compound, space group, theory, resistivity's change with a tenth of the assumed scattering rate [%], paramagnet's power factor at 600 K by DMFT [μW/(cm K²)], paramagnet's electronic thermal conductivity at 600 K by DMFT [W/(m K)]
B6 Co20 Mn3, "Fm-3m, No. 225", r2SCAN+DMFT at 600 K with a fixed double counting, 9, 0.0, 15.2